HfSiSe [P4/nmm] by r²SCAN with spin–orbit coupling (remark: The undoped crystal's own electrons and holes change the coefficient by 10 μV/K or more up to 10²¹ per cm³ at 300 K, up to 10²¹ at 600 K and up to 10²¹ at 900 K, and the second set's often at heavier doping and lower temperature too. Those values, of which some even have their sign reversed, hang on the overlap, and on giving electrons and holes the same relaxation time. r2SCAN can close a real gap. HSE06 gives these bands no gap) -> undoped conductivity over relaxation time (300 K) 230 ×10¹⁸ per Ω m s, undoped conductivity over relaxation time (600 K) 230 ×10¹⁸ per Ω m s, undoped conductivity over relaxation time (900 K) 230 ×10¹⁸ per Ω m s